DFT results

tetragonal Hf-Mo-Pd compound Hf4MoPd3 (space group P4/mmm), neutral Hf on the Mo site (Hf_Mo), 32-atom cell, from the pure elements / PET-MAD-S 1.6 (machine-learned potential) / defect formation enthalpy ΔHf 0.83 eV